Q: What does PBE+U give for Zn<sub>2</sub>V<sub>3</sub>FeO<sub>8</sub> (space group C2/m) (remark: another spin order may be lower)?
A: The total spin moment per formula unit is 3.00 μB.

Q: What does HSEsol give for MgInPTe (space group Pmn2<sub>1</sub>)?
A: The total spin moment per formula unit is 0.00 μB.

Task: estimate the DFT (r2SCAN) result for LiMgAlH<sub>6</sub> (space group P321).
Answer: total spin moment per formula unit 0.00 μB

Q: What does r2SCAN+rVV10 give for CsRe<sub>6</sub>Se<sub>8</sub>I<sub>3</sub> (space group P2<sub>1</sub>/c)?
A: The total spin moment per formula unit is 0.00 μB.

Task: estimate the DFT (r2SCAN) result for SrSbF7 (space group P-1).
Answer: total spin moment per formula unit 0.00 μB

Task: estimate the r2SCANh result for Sb<sub>3</sub>AsTe<sub>6</sub> (space group R3m).
Answer: total spin moment per formula unit 0.00 μB

Q: What does DFT (r2SCAN) give for YMoN3 (space group R3c)?
A: The total spin moment per formula unit is 0.00 μB.

Q: What does PBE0-1/3 give for ErSBr (space group Pmmn) (remark: another spin order may be lower)?
A: The total spin moment per formula unit is 3.0 μB.

Task: estimate the r2SCAN+rVV10 result for cobalt phosphoselenide (space group P2<sub>1</sub>3).
Answer: total spin moment per formula unit 0.00 μB

Q: What does r2SCAN+D3(BJ) give for V2Hf2S5Se3 (space group Pm) (remark: another spin order may be lower)?
A: The total spin moment per formula unit is 2.11 μB.

Task: estimate the DFT (r2SCAN) result for Hf<sub>2</sub>BeSi (space group Amm2).
Answer: total spin moment per formula unit 0.00 μB

Task: estimate the DFT (r2SCAN) result for In<sub>2</sub>HfS<sub>3</sub> (space group P2<sub>1</sub>/m).
Answer: total spin moment per formula unit 0.00 μB

Q: What does HISS give for Fe<sub>2</sub>Co<sub>3</sub>Si<sub>3</sub> (space group Amm2) (remark: another spin order may be lower)?
A: The total spin moment per formula unit is 7.69 μB.

Q: What does DFT (r2SCAN) give for SmPdSb<sub>2</sub> (space group P4/nmm) (remark: 4f moments left out)?
A: The total spin moment per formula unit is 0.00 μB.

Q: What does r2SCAN+rVV10 give for K4GeSe4 (space group Pnma)?
A: The total spin moment per formula unit is 0.00 μB.

Task: estimate the DFT (r2SCAN) result for LiMgGa<sub>2</sub> (space group I4/mmm).
Answer: total spin moment per formula unit 0.00 μB

Q: What does r2SCAN+rVV10 give for K<sub>3</sub>AgSe<sub>2</sub> (space group R-3c)?
A: The total spin moment per formula unit is 0.00 μB.

Task: estimate the DFT (r2SCAN) result for K3ScV2O8 (space group P-3m1).
Answer: total spin moment per formula unit 0.00 μB

Task: estimate the r2SCAN+rVV10 result for RbLiNbCl<sub>6</sub> (space group P-31c).
Answer: total spin moment per formula unit 1.00 μB

Q: What does r2SCAN+rVV10 give for Y<sub>2</sub>CBr<sub>2</sub> (space group R-3m)?
A: The total spin moment per formula unit is 0.00 μB.

Task: estimate the DFT (r2SCAN) result for Sc<sub>2</sub>HfN<sub>3</sub> (space group P-3m1).
Answer: total spin moment per formula unit 0.00 μB

Q: What does DFT (r2SCAN) give for Ba<sub>8</sub>AgAu<sub>2</sub> (space group C2/m)?
A: The total spin moment per formula unit is 0.34 μB.

Q: What does DFT (r2SCAN) give for Mg<sub>2</sub>MnMoO<sub>6</sub> (space group P2<sub>1</sub>/c) (remark: another spin order may be lower)?
A: The total spin moment per formula unit is 5.0 μB.

Q: What does DFT (r2SCAN) give for BaLu2Se4 (space group Cmcm)?
A: The total spin moment per formula unit is 0.00 μB.

Q: What does r2SCAN+rVV10 give for NiAs-type manganese telluride?
A: The total spin moment per formula unit is 0.00 μB.

Q: What does r2SCAN+U give for GaTi<sub>4</sub>O<sub>8</sub> (space group Cm) (remark: the magnetic order is undecided)?
A: The total spin moment per formula unit is 0.89 μB.

Q: What does PBEsol+SOC give for LaEuPo<sub>2</sub> (space group P4/mmm) (remark: another spin order may be lower)?
A: The total spin moment per formula unit is 6.97 μB.

Task: estimate the DFT (r2SCAN) result for MnNi3Co (space group I4mm) (remark: another spin order may be lower).
Answer: total spin moment per formula unit 7.85 μB

Task: estimate the hybrid DFT (HSE06) result for Co<sub>3</sub>P<sub>2</sub>O<sub>8</sub> (space group Cmce) (remark: other calculations of this phase find no net moment).
Answer: total spin moment per formula unit 9.00 μB

Task: estimate the DFT (PBEsol) result for CuB₂SiO₆ (space group R3̄, No. 148) (remark: another spin order may be lower).
Answer: total spin moment per formula unit 1.0 μB

Q: What does DFT (r2SCAN) give for Sr<sub>6</sub>GeAsN<sub>2</sub> (space group Pmn2<sub>1</sub>) (remark: the magnetic order is undecided)?
A: The total spin moment per formula unit is 0.4 μB.

Q: What does DFT (PBE) give for Ag3V3O8 (space group P-3)?
A: The total spin moment per formula unit is 1.69 μB.